Calculated properties

Within r²SCAN+rVV10, AsTeBr (P3m1, trigonal) is found to have an energy separation between the two highest valence bands of 1.00 eV.